Simulation summary

Within r²SCAN, orthorhombic SrFe2OSe2 (space group Pmmn, orthorhombic) is found to have a magnetization M of 0.00 μB per atom.
Within r2SCAN+rVV10, ScThI6 (space group P-31m) is found to have a magnetization M of 0.00 μB per atom.
Within r2SCAN+rVV10, monoclinic HgPt2Se2S2 (space group P2/m, monoclinic) is found to have a magnetization M of 0.00 μB per atom.
Within HSE, rhombohedral lanthanum aluminium oxide is found to have a magnetization M of 0.00 μB per atom.
Cs2KCuF6 (space group Fm-3m) (-1.6% biaxial strain in the (111) plane) was studied in HSE, where its magnetization M equals 0.20 μB per atom.
cubic CrIr7 (space group Fm-3m, cubic) (-1.5% biaxial strain in the (111) plane) was studied in GGA-PBEsol, where its magnetization M equals 0.14 μB per atom.
Within r²SCAN, tetragonal Cu4IrO4 (space group I4/m, tetragonal) is found to have a magnetization M of 0.00 μB per atom.
Within BLYP+U+SOC, trigonal NdAlSi2 (space group P-3m1, trigonal) (+1.6% biaxial strain in the (0001) plane) is found to have a magnetization M of 0.76 μB per atom.